[r²SCAN] Ca2AgIn in P4/mmm: unit cell volume (Z = 1) = 107.0 Å³
[r²SCAN] sodium platinum oxide (NaPt3O6) in Cmmm, No. 65: unit cell volume = 231.2 Å³, number of formula units Z = 2